Computed values

Q: What does r2SCAN+U shifted to the HSE06 gap give for Sr3NbV2O9 (space group P2, No. 3)?
A: The static refractive index n(0) is 2.58, the high-frequency dielectric constant ε∞ is 6.67, the optical birefringence (λ → ∞) is 0.118, the birefringence Δn at 589 nm is 0.798 and the absorption threshold for vertical transitions at α = 1 μm⁻¹ is 1.76 eV.

Task: estimate the r2SCAN+rVV10 shifted to the HSE06 gap result for C8H12Cl6N6O2Sn (space group P-1, No. 2).
Answer: static refractive index n(0) 1.79, high-frequency dielectric constant ε∞ 3.21, real refractive index (589 nm) 1.83, optical birefringence (λ → ∞) 0.292, birefringence Δn at 589 nm 0.333 and Vd 25

Q: What does r2SCAN shifted to the HSE06 gap give for NaTlS2 (space group R-3m, No. 166)?
A: The static refractive index n(0) is 2.65, the high-frequency dielectric constant ε∞ is 7.01, the real refractive index (589 nm) is 3.02, the optical birefringence (λ → ∞) is 0.134, the birefringence Δn at 589 nm is 0.192 and the absorption threshold for vertical transitions at α = 1 μm⁻¹ is 2.22 eV.

Q: What does r2SCAN+U+rVV10 shifted to the HSE06 gap give for TlSrMnCl6 (space group P-3, No. 147)?
A: The static refractive index n(0) is 1.97, the high-frequency dielectric constant ε∞ is 3.86, the real refractive index (589 nm) is 1.79, the optical birefringence (λ → ∞) is 0.002, the birefringence Δn at 589 nm is 0.267 and the absorption threshold for vertical transitions at α = 1 μm⁻¹ is 1.75 eV.

Experimentally, K2Cr2O7 (P-1) has a refractive index of 1.738 (single index listed).
Q: What does r2SCAN shifted to the HSE06 gap give for K2Cr2O7 (potassium dichromate) (space group C2/c, No. 15)?
A: The static refractive index n(0) is 1.91, the high-frequency dielectric constant ε∞ is 3.64, the real refractive index (589 nm) is 1.98, the optical birefringence (λ → ∞) is 0.086, the birefringence Δn at 589 nm is 0.092 and the Vd is 18.

Task: estimate the r2SCAN shifted to the HSE06 gap result for CaB8O11(OH)4 (space group P21, No. 4).
Answer: static refractive index n(0) 1.52, high-frequency dielectric constant ε∞ 2.30, real refractive index (589 nm) 1.53, optical birefringence (λ → ∞) 0.077, birefringence Δn at 589 nm 0.079 and Vd 87

Q: What does r2SCAN+U shifted to the HSE06 gap give for Sr2BiFeO5 (space group Cmc21, No. 36)?
A: The static refractive index n(0) is 2.07, the high-frequency dielectric constant ε∞ is 4.27, the real refractive index (589 nm) is 2.14, the optical birefringence (λ → ∞) is 0.081, the birefringence Δn at 589 nm is 0.094 and the Vd is 19.

Task: estimate the r2SCAN+rVV10 shifted to the HSE06 gap result for K4BaV2S8 (space group Ibam, No. 72).
Answer: static refractive index n(0) 2.27, high-frequency dielectric constant ε∞ 5.15, real refractive index (589 nm) 2.52, optical birefringence (λ → ∞) 0.070, birefringence Δn at 589 nm 0.082 and absorption threshold for vertical transitions at α = 1 μm⁻¹ 2.58 eV

Q: What does r2SCAN+rVV10 shifted to the HSE06 gap give for Na2SnSiS4 (space group Pmn21, No. 31)?
A: The static refractive index n(0) is 2.33, the high-frequency dielectric constant ε∞ is 5.44, the real refractive index (589 nm) is 2.53, the optical birefringence (λ → ∞) is 0.339, the birefringence Δn at 589 nm is 0.556 and the Vd is 7.2.

Task: estimate the r2SCAN+U shifted to the HSE06 gap result for MnFeNb4O12 (space group P21, No. 4).
Answer: static refractive index n(0) 2.31, high-frequency dielectric constant ε∞ 5.34, real refractive index (589 nm) 2.43, optical birefringence (λ → ∞) 0.104, birefringence Δn at 589 nm 0.136 and absorption threshold for vertical transitions at α = 1 μm⁻¹ 2.68 eV

Task: estimate the r2SCAN shifted to the HSE06 gap result for UVSe3 (space group Pnma).
Answer: static refractive index n(0) 3.49, high-frequency dielectric constant ε∞ 12.2, real refractive index (589 nm) 3.09, optical birefringence (λ → ∞) 0.270, birefringence Δn at 589 nm 0.717 and absorption threshold for vertical transitions at α = 1 μm⁻¹ 1.19 eV

Task: estimate the r2SCAN+rVV10 shifted to the HSE06 gap result for C6H8Cl4N4Pt (space group C2/c, No. 15).
Answer: static refractive index n(0) 1.87, high-frequency dielectric constant ε∞ 3.48, real refractive index (589 nm) 1.92, optical birefringence (λ → ∞) 0.115, birefringence Δn at 589 nm 0.139 and Vd 20

Task: estimate the r2SCAN+U shifted to the HSE06 gap result for orthorhombic ferric molybdate.
Answer: static refractive index n(0) 1.98, high-frequency dielectric constant ε∞ 3.91, real refractive index (589 nm) 2.05, optical birefringence (λ → ∞) 0.017, birefringence Δn at 589 nm 0.021 and Vd 18

Task: estimate the r2SCAN shifted to the HSE06 gap result for Cs2CaH4 (space group I4/mmm, No. 139).
Answer: static refractive index n(0) 1.72, high-frequency dielectric constant ε∞ 2.94, real refractive index (589 nm) 1.76, optical birefringence (λ → ∞) 0.001, birefringence Δn at 589 nm 0.002 and Vd 21

As measured, KSc(SO4)2 (phase not stated) has a refractive index of 1.528 (single crystal, at 589 nm, in the basal plane, crystals regarded as uniaxial positive).
Task: estimate the r2SCAN shifted to the HSE06 gap result for KSc(SO4)2 (space group C2/m, No. 12).
Answer: static refractive index n(0) 1.58, high-frequency dielectric constant ε∞ 2.49, real refractive index (589 nm) 1.59, optical birefringence (λ → ∞) 0.013, birefringence Δn at 589 nm 0.013 and Vd 61

Task: estimate the r2SCAN+U shifted to the HSE06 gap result for Li4Co5SnO12 (space group C2/m, No. 12).
Answer: static refractive index n(0) 2.28, high-frequency dielectric constant ε∞ 5.18, real refractive index (589 nm) 2.43, optical birefringence (λ → ∞) 0.311, birefringence Δn at 589 nm 0.395 and Vd 8.1

Task: estimate the r2SCAN shifted to the HSE06 gap result for Ca2Si5N8 (space group Cc, No. 9).
Answer: static refractive index n(0) 1.97, high-frequency dielectric constant ε∞ 3.87, real refractive index (589 nm) 2.00, optical birefringence (λ → ∞) 0.007, birefringence Δn at 589 nm 0.007 and Vd 41

Q: What does r2SCAN+rVV10 shifted to the HSE06 gap give for MgPTe3 (space group R-3, No. 148)?
A: The static refractive index n(0) is 3.02, the high-frequency dielectric constant ε∞ is 9.12, the real refractive index (589 nm) is 3.73, the optical birefringence (λ → ∞) is 0.429, the birefringence Δn at 589 nm is 0.499 and the absorption threshold for vertical transitions at α = 1 μm⁻¹ is 2.00 eV.

Q: What does r2SCAN shifted to the HSE06 gap give for TaIrSn (space group F-43m)?
A: The static refractive index n(0) is 3.91, the high-frequency dielectric constant ε∞ is 15.3, the real refractive index (589 nm) is 4.71, the absorption threshold for vertical transitions at α = 1 μm⁻¹ is 2.34 eV, the theoretical onset–gap separation (E_onset − E_gap) is 0.73 eV and the absorption threshold for vertical transitions at α = 10 μm⁻¹ is 2.56 eV.

Task: estimate the r2SCAN shifted to the HSE06 gap result for Cs5PuO6 (space group C2/m, No. 12).
Answer: static refractive index n(0) 1.92, high-frequency dielectric constant ε∞ 3.67, real refractive index (589 nm) 1.98, optical birefringence (λ → ∞) 0.027, birefringence Δn at 589 nm 0.031 and Vd 16

Q: What does r2SCAN shifted to the HSE06 gap give for FeRuP4 (space group P2/m)?
A: The static refractive index n(0) is 3.89, the high-frequency dielectric constant ε∞ is 15.2, the real refractive index (589 nm) is 4.33, the optical birefringence (λ → ∞) is 0.295, the birefringence Δn at 589 nm is 0.602 and the absorption threshold for vertical transitions at α = 1 μm⁻¹ is 1.78 eV.

Q: What does r2SCAN shifted to the HSE06 gap give for MoSeBr (space group F-43m, No. 216)?
A: The static refractive index n(0) is 3.05, the high-frequency dielectric constant ε∞ is 9.33, the real refractive index (589 nm) is 3.65, the absorption threshold for vertical transitions at α = 1 μm⁻¹ is 1.99 eV, the theoretical onset–gap separation (E_onset − E_gap) is 0.30 eV and the absorption threshold for vertical transitions at α = 10 μm⁻¹ is 2.33 eV.

Q: What does r2SCAN shifted to the HSE06 gap give for Na2AgScF6 (space group R3, No. 146)?
A: The static refractive index n(0) is 1.47, the high-frequency dielectric constant ε∞ is 2.16, the real refractive index (589 nm) is 1.48, the optical birefringence (λ → ∞) is 0.002, the birefringence Δn at 589 nm is 0.002 and the Vd is 66.

Task: estimate the r2SCAN+rVV10 shifted to the HSE06 gap result for (HBr)(HI) (space group Cm).
Answer: static refractive index n(0) 1.80, high-frequency dielectric constant ε∞ 3.23, real refractive index (589 nm) 1.84, optical birefringence (λ → ∞) 0.235, birefringence Δn at 589 nm 0.260 and Vd 28